Simulation summary

1. tetragonal CdAs2 (cadmium arsenide) [No. 98], temperature: 600 K: r²SCAN+rVV10 frequency at which the normalised accumulated lattice thermal conductivity reaches 50% 30 cm-1, frequency at which the normalised accumulated lattice thermal conductivity reaches 90% 95 cm-1